DFT results

PBE run on Cu3 Ir1 in I4/mmm, tetragonal finished: unit-cell volume = 102.0 Å³, number of formula units Z = 2
MACE-MPA-0 (machine-learned potential) run on ScGaN2 in C2/m finished: unit cell volume = 170.3 Å³, number of formula units Z = 4, volume per atom = 10.65 Å³
HSE12s run on Ga1 Lu1 Ni4 in F-43m, cubic finished: unit-cell volume = 315.2 Å³, number of atoms in the cell = 24, volume per atom = 13.13 Å³
r2SCAN run on Ir1 Sb1 Te1 in P213, cubic finished: cell volume V (Z = 4) = 268.1 Å³, volume per atom = 22.34 Å³
r2SCAN run on BaIn4P in Cmcm finished: unit cell volume = 716.6 Å³, number of formula units Z = 4
HSE06 run on cubic antiperovskite Sr3SiO in Pm-3m, cubic finished: cell volume V (5 atoms) = 127.3 Å³, volume per atom = 25.46 Å³
PBEsol run on Co1 Mn2 Ni1 in P4/mmm, tetragonal finished: unit-cell volume (4 atoms) = 46.10 Å³
PET-OMat-S (machine-learned potential) run on Ag3 Ca5 Y1 in Amm2, orthorhombic finished: unit-cell volume (Z = 2) = 544.0 Å³
r2SCAN run on F6 K1 Na1 Te1 in P312, trigonal finished: unit-cell volume = 163.3 Å³, number of formula units Z = 1, volume per atom = 18.14 Å³
r2SCAN run on Ge2 Ta2 Ti1 in P4/mbm, tetragonal finished: unit cell volume (Z = 2) = 162.3 Å³, volume per atom = 16.23 Å³
PBEsol run on Br9 Cs3 Pb2 Sn1 in P-3m1, trigonal finished: cell volume V (15 atoms) = 594.7 Å³
HSE06 run on SrHgS2 in R-3m finished: unit cell volume (hexagonal axes, 12 atoms) = 287.6 Å³, volume per atom = 23.97 Å³
rev-vdW-DF2 run on HfTaPt2S8 in P2/m finished: volume of the conventional unit cell = 240.3 Å³, number of atoms in the cell = 12
r2SCAN run on HfZr5RuS in P1 finished: volume of the unit cell (8 atoms) = 167.6 Å³
r²SCAN+rVV10 run on Ga1 Sn1 Sr2 in Amm2, orthorhombic finished: cell volume V (Z = 2) = 260.3 Å³
r2SCAN run on Ag16 Ge7 Hg8 Ir1 S32 in P1, triclinic finished: unit cell volume (64 atoms) = 1477 Å³
rigid-ion Morse (force field) run on rock-salt SrO finished: cell volume = 136.2 Å³, number of atoms in the cell = 8, volume per atom = 17.03 Å³
HSE06 run on Ca1 F6 Ti1 in Fm-3m, cubic finished: conventional cell volume = 564.6 Å³, number of formula units Z = 4, volume per atom = 17.64 Å³
PBEsol run on Ge1 Si1 Ti2 in C2/m, monoclinic finished: unit cell volume = 238.5 Å³, number of formula units Z = 4
MACE-MPA-0 (machine-learned potential) run on Ge4 Pd2 Sr3 in C2/m, monoclinic finished: unit cell volume = 454.5 Å³, number of atoms in the cell = 18
revPBE run on Heusler Ni2HfAl in Fm-3m finished: cell volume V = 230.6 Å³, number of formula units Z = 4, volume per atom = 14.41 Å³
r2SCAN run on bilayer nickelate La3Ni2O6 finished: volume of the conventional unit cell (Z = 2) = 303.4 Å³
r2SCAN run on Cu5 La1 Pd7 in Imm2, orthorhombic finished: volume of the unit cell (Z = 2) = 387.9 Å³, volume per atom = 14.92 Å³
PBEsol run on BiSbOS2 in Cmc21 finished: unit-cell volume = 419.5 Å³, number of formula units Z = 4, volume per atom = 20.98 Å³
PBE run on NaCl-type InSe finished: volume of the conventional unit cell = 207.8 Å³, number of atoms in the cell = 8
r2SCAN run on Ag8GaAl2 in P21/m finished: unit cell volume = 367.8 Å³, number of formula units Z = 2
PBEsol run on HfTiO4 in Pmma finished: conventional cell volume (12 atoms) = 150.7 Å³
PBEsol run on Cd3Hg3S3TeSe2 in P31m finished: unit cell volume = 333.2 Å³, number of atoms in the cell = 12
PBEsol run on Bi4PdRh in P2/m finished: volume of the unit cell (6 atoms) = 142.6 Å³, volume per atom = 23.77 Å³
r2SCAN run on ZrV2O6Cl2 in P-3m1 finished: volume of the conventional unit cell = 198.8 Å³, number of atoms in the cell = 11
HSE06 run on Pd1 Sn1 in P63/mmc, hexagonal finished: cell volume V = 80.14 Å³, number of atoms in the cell = 4, volume per atom = 20.04 Å³
vdW-DF3-opt2 run on Na4Li2GeSbS2 in P42/mcm finished: unit-cell volume = 833.6 Å³, number of formula units Z = 4